Calculated properties

Calculations on 2H-SiC [P63mc] (+1.5% shear strain between [0001] and [11-20]) with GGA-PBEsol yield a hole mass (harmonic mean over directions) of 0.701 m_e, an energy relative to the unstrained cell of 1.084 meV/atom and a shear stress of 2.259 GPa. As measured, unstrained SiC (α, P63mc) has a hole mass of 1 m_e (weighted average). With r2SCAN meta-GGA, we obtain for NaNCO [R3m] (+1% biaxial strain in the (0001) plane) a hole mass (harmonic mean over directions) of 2.367 m_e, an energy relative to the unstrained cell of 0.222 meV/atom and a mean in-plane stress, positive in tension of 0.455 GPa.